Simulation summary

With DFT-r2SCAN, we obtain for CaCd2As2 (No. 164) an E(VB) − E(VB−1) of 0.00 eV.
Calculations on BaPtCuBi2 (No. 11) with r2SCAN+rVV10 yield a principal EFG component V_zz at the Ba site of 4.57 ×10²¹ V/m², an EFG asymmetry parameter η at the Ba site of 0.06, a magnitude of e²qQ/h at the Ba site of 26.1 MHz, a highest-frequency Ba NQR line of 13.1 MHz, a principal EFG component V_zz at the Cu site of 0.67 ×10²¹ V/m² and an EFG asymmetry parameter η at the Cu site of 0.98.
With r2SCAN+rVV10, we obtain for Na2Pb(OH)6 (No. 148) an exfoliation energy (E_exf) of 32.4 meV/Å².
With DFT-r2SCAN, we obtain for ScSn (No. 63) a shear modulus G of 33 GPa and a Young modulus of 86 GPa.
Calculations on Na2RaU2O7 (No. 139) with r2SCAN+U yield a principal EFG component V_zz at the Na site of 1.48 ×10²¹ V/m², an EFG asymmetry parameter η at the Na site of 0.00, a magnitude of e²qQ/h at the Na site of 3.73 MHz, a highest-frequency Na NQR line of 1.86 MHz, a principal EFG component V_zz at the Ra site of -7.59 ×10²¹ V/m² and an EFG asymmetry parameter η at the Ra site of 0.00.
Calculations on substitutional Li on the Mg site (Li_Mg) in ordered Mg0.75Zn0.25O (No. 221) (in the growth limit that most favours this defect) with r2SCAN with HSE06 band edges yield a formation energy in the 0 charge state with the Fermi level at the valence band maximum of 1.40 eV and a formation energy in the -1 charge state with the Fermi level at the valence band maximum of 1.48 eV.
Calculations on the (010) surface of Ba2YWO6 (C2/m) (ending in YWO4 over O, from the bulk band edges) with r2SCAN+U yield a VBM depth below vacuum of 3.3 eV.
With DFT-r2SCAN, we obtain for LaYCo17 (R3m) a g(E_F) of 0.91 per eV per atom.
Calculations on NbPdSn (No. 194) with DFT-r2SCAN yield an ε_2^inter(0.5 eV) of 65, an ε_2^inter(0.75 eV) of 51, an ε_2^inter(1 eV) of 36, an ε_2^inter(1.25 eV) of 27, an ε_2^inter(1.5 eV) of 21 and an ε_2^inter(2 eV) of 15.
Calculations on RbRaF6 (No. 200) with DFT-r2SCAN yield an average volume per atom of 17 A^3/atom.
Calculations on YRh2P2 (No. 129) with DFT-r2SCAN yield a 4d orbital population per Y atom (occupied states) of 2.2, an occupied Y 4d band center relative to the Fermi level of -3.06 eV, a 4d orbital population per Rh atom (occupied states) of 8.3, an occupied Rh 4d band center relative to the Fermi level of -3.62 eV, a 3p orbital population per P atom (occupied states) of 3.5 and an occupied P 3p band center relative to the Fermi level of -4.92 eV.
Calculations on Rb2SnAs2 (No. 72) with r2SCAN+SOC (remark: The undoped crystal's own electrons and holes change the coefficient by 10 μV/K or more up to 10¹⁸ per cm³ at 900 K, and the second set's often at heavier doping and lower temperature too. Those values hang on the gap, and on giving electrons and holes the same relaxation time. r2SCAN usually makes a gap too narrow) yield a σ/τ at zero doping and T = 600 K of 2e-05 ×10¹⁸ per Ω m s and a σ/τ at zero doping and T = 900 K of 0.0028 ×10¹⁸ per Ω m s.